Compound & Space group & Theory & Volume of the conventional unit cell (Z = 2) [Å³] \\
\hline
Mg$_{3}$Sn$_{2}$O$_{5}$ & Immm & PBE & 267.8 \\